| compound | functional | remark | Allen-Feldman thermal conductivity at 300 K [W/mK] | Dth at 300 K [mm²/s] |
|---|---|---|---|---|
| amorphous Ta84Ba16 oxide | r²SCAN+rVV10 | a learned potential made the glass; this method failed its lab check; its conductivities tend to be low | 0.583 | 0.282 |
| a-Ag₁₇Se₈₃ | r²SCAN+rVV10 | a learned potential made the glass; this method failed its lab check; its conductivities tend to be low | 0.169 | 0.112 |